{"compound": "rock-salt ZnO", "space_group": "Fm-3m", "system": "-0.5% uniaxial strain along [001]", "method": "PBEsol", "energy difference ΔE with respect to the unstrained lattice [meV per atom]": 0.125, "applied uniaxial stress (σ > 0 for tension) [GPa]": -0.735}
{"compound": "AlCmO3", "space_group": "R-3c", "method": "r2SCAN", "principal EFG component Vzz at the Al site [×10²¹ V/m²]": 0.21, "quadrupole asymmetry parameter for aluminum": 0.00, "absolute value of eQV_zz/h at the aluminum nucleus [MHz]": 0.759, "maximum aluminum nuclear quadrupole resonance (NQR) frequency [MHz]": 0.228, "principal EFG component Vzz at the O site [×10²¹ V/m²]": 2.06, "quadrupole asymmetry parameter for oxygen": 0.64}
{"compound": "interface between Na and Ge(001)", "method": "r²SCAN with HSE06 band edges", "n-type SBH [eV]": 0.48, "p-type SBH [eV]": 0.18}
{"compound": "NaTiI4", "space_group": "No. 10", "method": "r²SCAN+U+rVV10", "hole effective mass parallel to the layers [m0]": 3.1, "density-of-states mass md* for holes [m0]": 5.2, "effective valence band density of states (300 K) [cm⁻³]": 3e+20, "E(VB) − E(VB−1) in the spin channel of the valence-band maximum [eV]": 0.00, "absolute energy difference between the majority- and minority-spin VBMs [eV]": 0.03}